Sc2SeTe2, free-standing 2D crystal, uniaxial strain of +1% in the sheet plane, transverse to the shortest primitive vector
functional: optB88-vdW
orientationally averaged effective hole mass (harmonic average): 0.192 m₀
total energy per atom referenced to zero strain: 0.685 meV per atom
uniaxial stress (tension positive): 0.766 N/m

InNaO2 (P6_3/mmc)
functional: r²SCAN
remark: doubtful
orientationally averaged effective hole mass (harmonic average): 2.024 m₀

TiHfPb2O6 (Pmm2)
functional: MS2
remark: doubtful
orientationally averaged effective hole mass (harmonic average): 0.534 m₀

SnGeSe2 (Pmc2_1), under biaxial strain of -0.75% in the (001) plane
functional: LDA
orientationally averaged effective hole mass (harmonic average): 0.322 m₀

perovskite MgKF3 (Pm-3m), P = 3 GPa
functional: PBEsol+D3(BJ)
remark: doubtful
orientationally averaged effective hole mass (harmonic average): 2.312 m₀

Cu3AgO2 (Cmce), under biaxial strain of -2% in the (001) plane
functional: GGA-PBE
orientationally averaged effective hole mass (harmonic average): 0.482 m₀

α-quartz SiO2 (P3_121)
functional: mBJ
remark: doubtful
orientationally averaged effective hole mass (harmonic average): 4.029 m₀

rutile SnO2 (P42/mnm)
functional: mBJ
orientationally averaged effective hole mass (harmonic average): 1.727 m₀